Simulation summary

| crystal | space group | functional | remark | result |
|---|---|---|---|---|
| ScP2O2N3 | #14 | r2SCAN | - | magnetic moment per formula unit 0.00 μB |
| In2GeSe | #122 | r2SCAN | - | total spin moment 0.00 μB/formula unit |
| Tl2Fe2Ge2O7 | Ama2 | PBE+U | - | net moment per formula unit 0.00 μB |
| Pt2CuB | #194 | r2SCAN | - | magnetic moment 0.00 μB per formula unit |
| SiI2Cl | #12 | rev-vdW-DF2 | - | net moment per formula unit 0.00 μB |
| Cu2GaBS4 | #82 | HSE06 | - | net moment 0.00 μB/formula unit |
| Hf2MnAu9 | #123 | r2SCAN | another spin order may be lower | magnetic moment 4.91 μB/formula unit |
| HfTaNbON4 | #36 | r2SCAN | - | total magnetic moment 0.00 μB per formula unit |